Simulation summary

Compound, Symmetry, Theory, Result
Ag2CdSnS4, Pmn21, r²SCAN+rVV10, elastic tensor component C44 10.8 GPa; elastic tensor component C55 10.8 GPa; elastic tensor component C66 10.0 GPa
GdCu2In, Fm-3m, r2SCAN, elastic tensor component C11 139 GPa; elastic tensor component C12 68.2 GPa; elastic tensor component C44 43.7 GPa
orthorhombic CaLa6In5, #71, r2SCAN, elastic tensor component C11 81.7 GPa; elastic tensor component C12 43.4 GPa; elastic tensor component C13 17.2 GPa; elastic tensor component C22 47.1 GPa; elastic tensor component C23 39.5 GPa; elastic tensor component C33 75.7 GPa
BaSO4, P21/c, r2SCAN, elastic tensor component C11 129 GPa; elastic tensor component C12 33.0 GPa; elastic tensor component C13 30.8 GPa; elastic tensor component C22 104 GPa; elastic tensor component C23 36.3 GPa; elastic tensor component C33 96.2 GPa
Sr2AgFe2N3, C2/c, r2SCAN, elastic tensor component C11 117 GPa; elastic tensor component C12 44.0 GPa; elastic tensor component C13 67.6 GPa; elastic tensor component C22 169 GPa; elastic tensor component C23 50.2 GPa; elastic tensor component C33 130 GPa
monoclinic Tl2ZrS3, #11, r²SCAN+rVV10, elastic tensor component C11 67.0 GPa; elastic tensor component C12 18.0 GPa; elastic tensor component C13 31.3 GPa; elastic tensor component C22 88.7 GPa; elastic tensor component C23 20.3 GPa; elastic tensor component C33 49.2 GPa
monoclinic C18H12Br2, #14, r²SCAN+rVV10, elastic tensor component C46 6.4 GPa
tetragonal ordered Mg0.5Hg0.25Zn0.25Se, #121, r²SCAN+rVV10, elastic tensor component C11 70.1 GPa; elastic tensor component C12 48.9 GPa; elastic tensor component C13 47.6 GPa; elastic tensor component C33 66.8 GPa; elastic tensor component C44 25.9 GPa; elastic tensor component C66 27.5 GPa
monoclinic C3H6N2O4, #14, r²SCAN+rVV10, elastic tensor component C46 -1.2 GPa
monoclinic CaYO2(O2), #8, r2SCAN, elastic tensor component C11 181 GPa; elastic tensor component C12 97.6 GPa; elastic tensor component C13 51.4 GPa; elastic tensor component C22 150 GPa; elastic tensor component C23 43.8 GPa; elastic tensor component C33 114 GPa
LaMnCuGe2, I-4m2, r2SCAN, elastic tensor component C11 173 GPa; elastic tensor component C12 42.3 GPa; elastic tensor component C13 62.9 GPa; elastic tensor component C33 140 GPa; elastic tensor component C44 66.7 GPa; elastic tensor component C66 55.2 GPa
monoclinic Mo2Ga4Al3, #12, r2SCAN, elastic tensor component C46 14.5 GPa